Computed values

C20H20MnN2O8 (P-1)
functional: r²SCAN+rVV10
C45: -4.8 GPa
C46: -1.0 GPa
C56: -0.6 GPa

Nb-Mn-Ru compound Nb4MnRu5 (C2/m)
functional: DFT-r2SCAN
mean atoms-in-molecules (AIM) basin volume for Nb: 13.1 Å^3
mean atoms-in-molecules (AIM) basin volume for Mn: 12.7 Å^3
mean atoms-in-molecules (AIM) basin volume for Ru: 17.8 Å^3

CNTa2Ti2 (P3m1)
functional: DFT-r2SCAN
cell volume per atom: 13.2 Å^3/atom

delafossite ScCuO2 (R-3m), +1% biaxial strain in the (11-20) plane
functional: optB88-vdW
strain energy E_s: 1.912 meV/atom
average in-plane normal stress (+ tensile, − compressive): 3.083 GPa

Y-Mg-Bi compound Y4Mg3Bi (R-3m)
functional: DFT-r2SCAN
bare intraband plasma frequency ħω_p: 3.19 eV
minimum unscreened plasma energy over polarizations: 2.94 eV
lowest plasmon energy: 11.92 eV
plasmonic figure of merit −ε′/ε″ at 633 nm: 0.34
solar-weighted absorptance of an optically thick sample: 42 %
visible light transmittance of a 10 nm film: 29 %

Rb2FeCrSe4 (Fddd)
functional: r²SCAN+rVV10
cell volume per atom: 29.3 Å^3/atom

titanium chloride (TiCl3) (C2/c), (001) face, terminated by 3 Cl over 2 Ti, pattern: 1 of 2 that end so
functional: r²SCAN+U+rVV10
change in distance of the outermost Cl atoms from the slab midplane on relaxation: 0.02 Å

CuFeO3SSr2 (P4/nmm), calculated at 300 K
functional: DFT-r2SCAN
cubic anharmonicity of the forces at classical thermal amplitudes as a percentage of the harmonic term: 17
4ph percentage of the scattering rate of heat-carrying modes: 17
off-diagonal contribution to lattice thermal conductivity in percent: 13

AlBi3Ga3P (Pmm2)
functional: DFT-r2SCAN
electronic density of states near the Fermi level (within about 0.2 eV): 0.038 states/eV per atom
G_VRH: 28.94 GPa
isotropic Young's modulus in the Voigt–Reuss–Hill (VRH) scheme: 72.99 GPa
Poisson's ratio from the Hill-averaged bulk and shear moduli: 0.261
speed of sound (longitudinal, polycrystalline): 3.721 km/s
speed of sound (shear waves, polycrystal): 2.117 km/s

CuScTe2 (P3m1), temperature: 300
functional: DFT-r2SCAN
LTC in the direction of easiest heat flow at 300 K from the phonon Boltzmann equation at the r2SCAN level: 3.96 W/mK
mean κ_lat at 300 K with no phonon–isotope scattering (r2SCAN phonon BTE): 3.69 W/mK
4-phonon to total scattering rate ratio for heat-carrying modes (phonon BTE, r2SCAN, 300 K): 14.7 %
thermal-conductivity-weighted median phonon mean free path at 300 K from r2SCAN BTE calculations: 48.9 nm
κ_ph,a (300 K, r2SCAN BTE): 3.96 W/mK
BTE-calculated b-direction phonon thermal conductivity κ_ph at 300 K in r2SCAN: 3.96 W/mK

ZnScInTe3 (Pnma)
functional: r²SCAN+rVV10
mean atoms-in-molecules (AIM) basin volume for Zn: 15.2 Å^3
mean atoms-in-molecules (AIM) basin volume for Sc: 12.0 Å^3
mean atoms-in-molecules (AIM) basin volume for In: 28.1 Å^3
mean atoms-in-molecules (AIM) basin volume for Te: 39.0 Å^3

wurtzite-stannite CdCu2GeS4 (Pmn21)
functional: DFT-r2SCAN
maximum longitudinal piezoelectric modulus e: 0.30 C m⁻²
maximum longitudinal piezoelectric strain coefficient: 3.4 pC/N
maximum piezoelectric strain constant in shear: 5.5 pC/N
absolute hydrostatic piezoelectric constant d_h: 0.6 pC/N
effective g_33 along the optimum direction: 35.4 mV m/N
highest thickness coupling coefficient k_t²: 0.6 %

BFe2SiY (I4mm)
functional: DFT-r2SCAN
maximum spin moment within an atomic sphere: 2.00 μ_B
stabilization energy of the best altermagnetic state over the best competing magnetic state: -217 meV per magnetic atom

KBe2ScCl8 (R-3)
functional: DFT-HSE06
theoretical VBM–CBM gap: 4.36 eV

CCeCr2Si2 (P4/mmm)
functional: DFT-r2SCAN
electronic DOS at the Fermi energy: 0.75 per eV per atom

As2CuO6 (100) (C2/c), terminated by O over O, As and O, from the bulk band edges
functional: DFT-HSE06
surface electron affinity: 6.36 eV

copper indium gallium sulfide (Cu2InGaS4) (I-4), vacancy on the Cu sublattice (V_Cu), 2a (0, 0, 0)
functional: DD-RSH-CAM
trap level E_t − E_v (-/0): 0.75 eV
trap depth E_c − E_t (-/0): 1.49 eV

Pd-Au-Zn compound PdAu2Zn2 (R-3m), (0001) plane strained biaxially by -1.5%
functional: MACE-MPA-0 (machine-learned potential)
wavenumber of the lowest-lying optical phonon at the Brillouin zone centre (negative if imaginary): 85.69 cm^-1

aluminum chromium oxide (Al2CrO5) (C2/c), calculated at 600 K
functional: r²SCAN+U
frequency below which phonons contribute 50% of κ_L: 120 cm^-1
frequency below which phonons contribute 90% of κ_L: 361 cm^-1

MgO6Sb2 (P42/mnm), electrons
functional: r²SCAN + SOC
thermopower at 600 K for a doping level of 1e+18 cm⁻³: -432 μV K⁻¹
thermopower at 600 K for a doping level of 1e+19 cm⁻³: -240 μV K⁻¹
thermopower at 600 K for a doping level of 1e+20 cm⁻³: -85 μV K⁻¹

ClHg3O4P (P213)
functional: DFT-r2SCAN
remark: has imaginary modes
frequency of the most unstable phonon mode: -10 cm^-1
phonon cutoff frequency: 1048 cm^-1
highest LO phonon frequency at Γ: 1048 cm^-1

Y-Rh-Cu compound YRhCu (P-6m2)
functional: DFT-r2SCAN
ΔH_f: -0.48 eV per atom

chalcopyrite As2CdGe
functional: DFT-r2SCAN
ΔH_f: -0.15 eV per atom
expt.: formation enthalpy -64.8 kJ/mol

Ag3In2O12P3 (100) (C2/c), terminated by O over O and O, from the bulk band edges
functional: DFT-r2SCAN
surface electron affinity: 4.71 eV